Simulation summary

crystal & symmetry & functional & result \\
\hline
Pd3Ni3GeSi2 & P-6, #174 & MACE-MPA-0 (machine-learned potential) & volume of the conventional unit cell 117.3 Å³; number of formula units Z 1; volume per atom 13.04 Å³ \\
ScGaO3 & C2/m & DFT-r2SCAN & volume of the conventional unit cell 237.5 Å³; number of atoms in the cell 20; volume per atom 11.87 Å³ \\
MoPd2Si3 & Pmc21 & DFT-r2SCAN & volume of the conventional unit cell 174.7 Å³; number of atoms in the cell 12; volume per atom 14.56 Å³ \\
Al6N2PAs3 & P3m1, #156 & MACE-MPA-0 (machine-learned potential) & conventional cell volume 218.6 Å³; number of formula units Z 1 \\
Mg2Ga6Sn & Imm2, #44 & DFT-r2SCAN & volume of the unit cell 359.8 Å³; number of atoms in the cell 18; volume per atom 19.99 Å³ \\
zinc-blende MgSe & F-43m, #216 & TPSS & unit-cell volume (Z = 4) 214.1 Å³; volume per atom 26.77 Å³ \\
Fr4ZnAs2 & R-3m, #166 & r2SCAN+rVV10 & unit cell volume (hexagonal axes, Z = 3) 972.5 Å³; volume per atom 46.31 Å³ \\
Pd5Zn4Al & P4/mmm & DFT-r2SCAN & cell volume (Z = 1) 139.9 Å³ \\
Nb5Ti & C2/m, #12 & DFT-r2SCAN & volume of the conventional unit cell (12 atoms) 214.3 Å³; volume per atom 17.86 Å³ \\
MoFeAs8 & P-31c, #163 & DFT-PBE & volume of the conventional unit cell (20 atoms) 361.2 Å³; volume per atom 18.06 Å³ \\
KNa2Sb & Fm-3m, #225 & r2SCAN+rVV10 & volume of the unit cell 449.1 Å³; number of formula units Z 4 \\
antifluorite Mg2Si & - & vdW-DF-C09 & unit-cell volume 258.5 Å³; number of formula units Z 4; volume per atom 21.54 Å³ \\
Zr5TiBSb2 & Amm2, #38 & PET-OMat-S (machine-learned potential) & cell volume V (Z = 2) 361.5 Å³ \\
Ta4Zr & P-1, #2 & DFT-r2SCAN & cell volume V (Z = 1) 94.94 Å³ \\
ScIn2AlN4 & Pmm2 & DFT-PBE & cell volume (8 atoms) 92.67 Å³ \\
Ba3ZnTa2O9 & P-3m1, #164 & r2SCANh & unit cell volume 204.9 Å³; number of atoms in the cell 15; volume per atom 13.66 Å³ \\
MgZnO2 & Pmmn & DFT-PBEsol & unit cell volume 76.37 Å³; number of formula units Z 2 \\
La2Pt2In & P4/mbm, #127 & DFT-r2SCAN & volume of the conventional unit cell (10 atoms) 247.9 Å³ \\
SrRhH7 & P2/c, #13 & DFT (LDA) & unit cell volume 158.6 Å³; number of formula units Z 2; volume per atom 8.810 Å³ \\
CuHgInTe3 & Cm, #8 & r2SCAN+rVV10 & conventional cell volume (12 atoms) 376.4 Å³ \\
Pb2BrCl3 & P3m1, #156 & r2SCAN+rVV10 & unit cell volume 379.4 Å³; number of formula units Z 2; volume per atom 31.62 Å³ \\
Bi2SbSe4 & Imma, #74 & PET-OMat-S (machine-learned potential) & conventional cell volume (Z = 4) 845.4 Å³ \\
WReSe4 & P-6m2 & rev-vdW-DF2 & unit cell volume 122.5 Å³; number of formula units Z 1 \\
LuScO3 & P3m1, #156 & SevenNet-0 (machine-learned potential) & unit-cell volume 60.13 Å³; number of atoms in the cell 5 \\
Mg4Al2Te7 & Cc, #9 & DFT-r2SCAN & unit cell volume 1743 Å³; number of formula units Z 4 \\
MnMo3Sb4O4F36 & P1, #1 & r2SCAN+U+rVV10 & unit cell volume (Z = 1) 669.6 Å³ \\
BaAg4As2 & R-3m & OFR2 & cell volume V (hexagonal axes) 450.5 Å³; number of formula units Z 3; volume per atom 21.45 Å³ \\
KHS & P21/m, #11 & PET-MAD-S 1.6+D3(BJ) (machine-learned potential) & volume of the unit cell (Z = 2) 133.8 Å³ \\
YZnPTe & R-3m, #166 & rev-vdW-DF2 & unit cell volume (hexagonal axes) 599.6 Å³; number of formula units Z 6 \\
GePtO4 & P2/m & AM05 & unit cell volume 61.21 Å³; number of formula units Z 1; volume per atom 10.20 Å³ \\
AgGaTe2 & I-42d, #122 & PET-MAD-S 1.6 (machine-learned potential) & cell volume 492.4 Å³; number of atoms in the cell 16; volume per atom 30.78 Å³ \\
Cs2CuAuCl6 & I4/mmm, #139 & DFT-HSE06 & unit-cell volume 616.7 Å³; number of atoms in the cell 20; volume per atom 30.83 Å³ \\